Calculated properties

According to r2SCAN+U, thallium jarosite (Fe3H6O14S2Tl) (remark: without LO-TO splitting) has an ω_max(Γ) of 3626 cm⁻¹.

According to HISS, TiNbRu4Rh2Al4 [C2/m] has a N(E) within ~0.4 eV of EF of 0.181 states/eV per atom and an energy relative to the composition-weighted average of TiRu2RhAl2 and NbRu2RhAl2 in their Cmmm forms of -11.79 meV/atom.

At the GLLB-SC level, Br2GeI [C2/m] shows an orientationally averaged effective hole mass (harmonic average) of 2.287 m0.

At the MACE-MPA-0 (machine-learned potential) level, ordered ZnS0.4Se0.4Te0.2 [R3m] (-1.5% isotropic strain within the (10-10) plane) (remark: without LO-TO splitting) shows an ω_max(Γ) of 317 cm⁻¹.

At the r2SCAN + spin-orbit coupling level, conduction-band electrons in SeTe2Zn3 [Cc] shows a Seebeck coefficient (1e+18 cm⁻³ doping, 600 K) of -314 μV K⁻¹, a Seebeck coefficient (1e+19 cm⁻³ doping, 600 K) of -139 μV K⁻¹ and a Seebeck coefficient (1e+20 cm⁻³ doping, 600 K) of -62 μV K⁻¹.

At the r2SCAN + spin-orbit coupling level, hole carriers in As2AuK5 [P63/mmc] (remark: The undoped crystal's own electrons and holes change the coefficient by 10 μV/K or more up to 10¹⁸ per cm³ at 600 K and up to 10¹⁹ at 900 K, and the second set's often at heavier doping and lower temperature too. Those values, of which some even have their sign reversed, hang on the gap, and on giving electrons and holes the same relaxation time. r2SCAN usually makes a gap too narrow. HSE06 gives these bands a gap of 1.00 eV) shows a Seebeck coefficient (1e+18 cm⁻³ doping, 900 K) of -364 μV K⁻¹, a Seebeck coefficient (1e+19 cm⁻³ doping, 900 K) of 124 μV K⁻¹, a Seebeck coefficient (1e+20 cm⁻³ doping, 900 K) of 391 μV K⁻¹ and a Seebeck coefficient (1e+21 cm⁻³ doping, 900 K) of 196 μV K⁻¹.

At the r²SCAN level, Fe7Al2 [P-3m1] (+3.6% biaxial strain in the (0001) plane) shows a cell length a of 4.244 Å, a unit-cell parameter c of 7.385 Å, a D_calc of 6.414 g/cc, an average nearest-neighbor distance of 2.420 Å, a d_min(Fe–first shell) of 2.380 Å and a maximum distance from Fe to its first-shell neighbors of 2.981 Å.

At the r2SCAN+rVV10 with HSE06 band edges level, NiAl(110) on SnSe(100) [Pnma] (remark: this method failed a lab check: a barrier's change between two metals on one substrate) shows an electron injection barrier of 0.500 eV and a hole injection barrier of 0.483 eV.

At the r2SCAN+rVV10 level, AuSe2TeY4 [P2/m] shows a formation enthalpy of -1.63 eV atom⁻¹.

According to r2SCAN+rVV10 with HSE06 band edges, the Ba2CaWO6(112)/Zn2SnO4(010) [spinel (110)] heterojunction has a valence band offset Ev(Ba2CaWO6) − Ev(Zn2SnO4) of -0.0414 eV and a conduction band offset Ec(Ba2CaWO6) − Ec(Zn2SnO4) of 1.39 eV.

According to r2SCAN+rVV10, a MoxW1−xS2 (x = 0.5)/InSe van der Waals heterostructure has a binding energy between the layers of 14.5 meV/Å^2, a d_interlayer of 3.45 Å and an interfacial dipole shift of -0.0147 eV.

According to r²SCAN, NaTl2Rh3O8 [R3m] has a number of 2p electrons per oxygen atom in filled states of 4.9 and a DOS-weighted average of E − EF over occupied O 2p states of -4.13 eV.

According to r²SCAN, AlAu6Sr [P4/mmm] has an average partial charge on strontium by Bader partitioning of 1.48 e, an average partial charge on gold by Bader partitioning of -0.59 e and an average partial charge on aluminum by Bader partitioning of 2.09 e.

According to r2SCAN+rVV10, Ba3CeMgS6 [R-3c] has a principal component of the electric field gradient at the barium site of 5.09 ×10²¹ V/m², a Ba quadrupolar asymmetry parameter ηQ of 0.24, a Ba NQCC (absolute value) of 29.1 MHz, a highest-frequency Ba NQR line of 14.7 MHz, a principal component of the electric field gradient at the cerium site of -19.6 ×10²¹ V/m² and a Ce quadrupolar asymmetry parameter ηQ of 0.00.

At the r²SCAN level, amorphous Ta64Zr26Al10 oxide (remark: a learned potential made the glass) shows a static dielectric constant of 18.335.

According to r²SCAN, the (102) facet of ordered Hg0.25Cd0.75Te [I-42m] has a surface energy γ of 0.24 J m⁻².

At the rVV10 level, CoGeLa [P4/nmm] (-0.75% isotropic strain within the (001) plane) shows a ⟨σ∥⟩ (tension positive) of -0.960 GPa.

According to r²SCAN, Au5Cu6In [Cmmm] has a cell volume per atom of 14.8 Å^3/atom.

At the r²SCAN level, AsGaOV [P4/nmm] shows an avg. Bader vol. (V) of 11.5 Å^3, an avg. Bader vol. (Ga) of 16.3 Å^3, an avg. Bader vol. (As) of 28.6 Å^3 and an avg. Bader vol. (O) of 14.8 Å^3.

According to r²SCAN, CaBiO(PO4) [P-1] has a formation enthalpy of -2.52 eV atom⁻¹.

At the r2SCAN+U level, nickelaustinite AsCaHNiO5 (for T = 300 K) shows a κL,a of 3.7 W/(m·K), a phonon thermal conductivity along b of 3.3 W/(m·K) and a lattice thermal conductivity along the c axis of 4.1 W/(m·K).

At the r2SCAN+U+rVV10 level, ordered Rb0.5K0.5VCl4 [R-3] shows a 300 K effective density of valence-band states NV of 8.6e+20 per cm³, a splitting between the top valence band and the next same-spin band of 0.00 eV and an energy separation between the spin-up and spin-down valence-band maxima of 1.70 eV.

At the r2SCAN+rVV10 level, Bi3SeBr7 [P3m1] shows a cell volume per atom of 33.9 Å^3/atom.

According to r2SCAN+U, SrMoSbO6 [P-31c] has a vibrational contribution to the free energy at 50 K of 66 meV/atom, a vibrational contribution to the free energy at 100 K of 64 meV/atom, a vibrational contribution to the free energy at 200 K of 54 meV/atom, a vibrational contribution to the free energy at 298 K of 36 meV/atom, a vibrational contribution to the free energy at 600 K of -54 meV/atom and a vibrational contribution to the free energy at 1000 K of -229 meV/atom.

At the r2SCAN+U level, F5MgTi [C2/c] shows a convex hull distance ΔE_hull of 41 meV/atom and a D_calc of 3.14 g/cc.

At the r²SCAN level, Ga in dilute solid solution in ordered NiGe0.5Si0.5 [P21/m] (remark: it replaces Si; with a chemical potential of -0.53 eV for the replaced atom) shows an enthalpy of solution from the pure element of -0.35 eV.

At the r²SCAN level, PdSr2 [Pnma] shows an average partial charge on strontium by Bader partitioning of 1.14 e and an average partial charge on palladium by Bader partitioning of -2.29 e.

At the r²SCAN level, Bi3Li3O10Si2 [Pc] shows an ion-clamped dielectric constant (r²SCAN) of 4.00.

According to PET-MAD-S 1.6 (machine-learned potential), AsAtS [P21/m] (remark: doubtful: it relaxed to a cell whose proportions differ from the given one's by over 8%) has a lowest ω_opt(Γ) (< 0 if imaginary) of -87.93 cm⁻¹.

According to r2SCAN+rVV10, HgCdS2 [Pmn21] has an energy separation between the two highest valence bands of 0.00 eV.

At the r²SCAN level, FeLa6Sn2 [P-62m] shows a number of 5d electrons per lanthanum atom in filled states of 2.2, a DOS-weighted average of E − EF over occupied La 5d states of -1.50 eV, a number of 4f electrons per lanthanum atom in filled states of 0.1, a DOS-weighted average of E − EF over occupied La 4f states of -1.10 eV, a number of 3d electrons per iron atom in filled states of 6.6 and a DOS-weighted average of E − EF over occupied Fe 3d states of -2.77 eV.

According to r²SCAN, Fe2Ge2Pr [I4/mmm] has an interband contribution to ε2 at 3 eV of 11 and an interband contribution to ε2 at 5 eV of 11.